α-aluminum oxide [R-3c, no. 167], silicon–oxygen complex (Si(Al)–O(i))
functional: HSE06
(+2/+1) thermodynamic transition level above the valence band edge: 0.74 eV
(+2/+1) thermodynamic transition level below the conduction band edge: 7.36 eV
(+1/−1) thermodynamic transition level above the valence band edge: 3.92 eV
(+1/−1) thermodynamic transition level below the conduction band edge: 4.18 eV
(−1/−3) thermodynamic transition level above the valence band edge: 7.34 eV
(−1/−3) thermodynamic transition level below the conduction band edge: 0.76 eV

CaCu2O4 [I41/a, no. 88], calcium-site lithium
functional: HSE06
remark: further charges may be stable
(+1/−1) thermodynamic transition level above the valence band edge: 0.72 eV
(+1/−1) thermodynamic transition level below the conduction band edge: 1.55 eV

bismuth orthoborate (BiBO3) [P21/c, no. 14], bismuth-site lead
functional: HSE06
(+1/−1) thermodynamic transition level above the valence band edge: 0.80 eV
(+1/−1) thermodynamic transition level below the conduction band edge: 3.63 eV

Ag2HgGeS4 [I-42m, no. 121], silver on the mercury site
functional: r2SCAN with HSE06 band edges
(0/−1) thermodynamic transition level above the valence band edge: 0.05 eV
(0/−1) thermodynamic transition level below the conduction band edge: 1.18 eV